First-principles data

* amorphous La–Al–O (20 at.% La, 20 at.% Al and 60 at.% O), F interstitial (F_{i}): HSE06 (remark: this method missed its lab check; a learned potential made the glass; only 2 of 6 sites gave a value) standard deviation of the site distribution of vertical levels for the 0 to -1 transition, referenced to the valence band top 0.02 eV
* amorphous Ta–O (28.6 at.% Ta and 71.4 at.% O), C interstitial (C_{i}): HSE06 (remark: this method missed its lab check; a learned potential made the glass; often inside a band) standard deviation of the site distribution of vertical levels for the +2 to +3 transition, referenced to the valence band top 0.24 eV
* amorphous In–Ga–Zn–O (14.3 at.% In, 14.3 at.% Ga, 14.3 at.% Zn and 57.1 at.% O), C replacing Zn (C_{Zn}): HSE06 (remark: this method missed its lab check; a learned potential made the glass; only 3 of 6 sites gave a value) standard deviation of the site distribution of vertical levels for the 0 to +1 transition, referenced to the valence band top 0.15 eV